Computed values

Ni2InSb (P-6m2) by phonons alone in r²SCAN, at 300 K => mean free path of conduction electrons at 300 K with the r2SCAN meta-GGA 12.8 nm
MnTi2B2 (No. 127) by phonons alone in r²SCAN, at 300 K => mean free path of conduction electrons at 300 K with the r2SCAN meta-GGA 13.1 nm
AlRh2Sc (No. 225) by phonons alone in r²SCAN, at 300 K => mean free path of conduction electrons at 300 K with the r2SCAN meta-GGA 59.0 nm
LaAuSb2 (P4/nmm) by phonons alone in r²SCAN, at 300 K => mean free path of conduction electrons at 300 K with the r2SCAN meta-GGA 6.9 nm
Ti2NaCO2 (No. 164) by phonons alone in r²SCAN, at 300 K => mean free path of conduction electrons at 300 K with the r2SCAN meta-GGA 6.1 nm
NiLiSb2 (No. 164) by phonons alone in r²SCAN, at 300 K => mean free path of conduction electrons at 300 K with the r2SCAN meta-GGA 12.9 nm
GaCu3Ca2 (No. 8) by phonons alone in r²SCAN, at 300 K => mean free path of conduction electrons at 300 K with the r2SCAN meta-GGA 5.2 nm